TiPt9Pd2 (P4/mmm) by r2SCAN+rVV10 => density of states N(E) averaged over approximately EF ± 0.4 eV 1.063 states/eV per atom
MoNb2Ta2W7 (P3m1, trigonal), neutral Nb-site vacancy (14-fold site), 36-atom simulation cell by r²SCAN => density of states N(E) averaged over approximately EF ± 0.4 eV 0.532 states/eV per atom
BMnW (P4/mbm, tetragonal), lattice fixed to that of MoWB by r²SCAN => density of states N(E) averaged over approximately EF ± 0.4 eV 0.479 states/eV per atom, spin polarisation near the Fermi level 2.05 %, max. atomic spin moment ms 3.551 Bohr magnetons
A15 Mo3Ge (Pm-3n) by DFT-LDA => density of states N(E) averaged over approximately EF ± 0.4 eV 0.520 states/eV per atom
YIrSn (Pnma), Cu substituting for Ir, 1 in 8 by r²SCAN => density of states N(E) averaged over approximately EF ± 0.4 eV 0.535 states/eV per atom
As5Ga (Cc, monoclinic), at 8 gigapascals by r2SCAN+D3(BJ) => density of states N(E) averaged over approximately EF ± 0.4 eV 0.269 states/eV per atom
InLaNi2 (Pmma, orthorhombic) by DFT-LDA => density of states N(E) averaged over approximately EF ± 0.4 eV 0.682 states/eV per atom
InPd6Ti (P4/mmm, tetragonal), vanadium substitutional on Ti, 1/4 substitution by GGA-PBEsol => density of states N(E) averaged over approximately EF ± 0.4 eV 0.529 states/eV per atom
WTi2C2Si (P3m1), neutral H interstitial, 48-atom cell by r²SCAN => density of states N(E) averaged over approximately EF ± 0.4 eV 0.369 states/eV per atom
AgAu7CuSn3 (Imm2, orthorhombic), uniaxial [010] strain of +2.4%, laterally clamped by r²SCAN => density of states N(E) averaged over approximately EF ± 0.4 eV 0.304 states/eV per atom, E_strain 3.975 meV per atom, longitudinal stress in uniaxial tension (+) or compression (−) 2.683 GPa
Ag3BiSe4 (Pc, monoclinic) by TM => density of states N(E) averaged over approximately EF ± 0.4 eV 0.607 states/eV per atom
La4Ni3O8 (I4/mmm, tetragonal), Ge substitutional on Ni (site 1 of 2), 1/6 substitution by AM05 => density of states N(E) averaged over approximately EF ± 0.4 eV 0.270 states/eV per atom, spin polarisation near the Fermi level -17.02 %, total magnetization of the cell 1.486 Bohr magnetons, max. atomic spin moment ms 0.547 Bohr magnetons
Au4Ti (C2/m, monoclinic), Ge substitutional on Au, 1/24 substitution by HISS => density of states N(E) averaged over approximately EF ± 0.4 eV 0.335 states/eV per atom
Sr3ScFe2O9 (P-3m1), Ba substituting for Sr (site 2 of 2), 1 in 9 by r²SCAN => density of states N(E) averaged over approximately EF ± 0.4 eV 0.154 states/eV per atom, total magnetization of the cell 21 Bohr magnetons, max. atomic spin moment ms 3.030 Bohr magnetons
Ag3CoPd2Sc3Zn3 (Imm2, orthorhombic) by AM05 => density of states N(E) averaged over approximately EF ± 0.4 eV 0.612 states/eV per atom, spin polarisation near the Fermi level -5.71 %, max. atomic spin moment ms 0.729 Bohr magnetons
PoTi (P63/mmc, hexagonal), (11-20) slab, t_film = 5.6 Å by HSE => density of states N(E) averaged over approximately EF ± 0.4 eV 0.471 states/eV per atom
Cr2O8Sr3 (R-3m, rhombohedral), [0001] axis strained uniaxially by -0.75% by GGA-PBEsol => density of states N(E) averaged over approximately EF ± 0.4 eV 0.383 states/eV per atom, spin polarisation near the Fermi level 97.82 %, E_strain 0.400 meV per atom, longitudinal stress in uniaxial tension (+) or compression (−) -1.197 GPa
MgMnSe2 (P4/mmm), 1 + 1 superlattice by GGA-PBEsol (remark: not the ground state) => density of states N(E) averaged over approximately EF ± 0.4 eV 0.289 states/eV per atom, spin polarisation near the Fermi level -25.04 %, max. atomic spin moment ms 4.289 Bohr magnetons
HfTa2Ti3N6 (P-6m2) by GGA-PBEsol => density of states N(E) averaged over approximately EF ± 0.4 eV 0.379 states/eV per atom
CN5Ta5V (P3m1, trigonal) by r²SCAN => density of states N(E) averaged over approximately EF ± 0.4 eV 0.284 states/eV per atom
NbNi2Al5 (C2/m), Fe substituting for Ni, 1 in 8 by optB86b-vdW => density of states N(E) averaged over approximately EF ± 0.4 eV 0.315 states/eV per atom
O9Sr3TaTi2 (P-3m1, trigonal) by DFT-LDA => density of states N(E) averaged over approximately EF ± 0.4 eV 0.197 states/eV per atom
ZrNb2MoS8 (Imm2) by DFT-LDA => density of states N(E) averaged over approximately EF ± 0.4 eV 0.662 states/eV per atom
F5NaNbORb2 (I4mm, tetragonal) by r²SCAN (remark: doubtful: the average over energy may be far from the value at the Fermi level itself, and can even change the other way) => density of states N(E) averaged over approximately EF ± 0.4 eV 0.280 states/eV per atom